Computed values

Q: What does DFT-r2SCAN give for B1 Ga2 Mo1 (No. 65)?
A: The net magnetic moment is 0.00 μB per formula unit.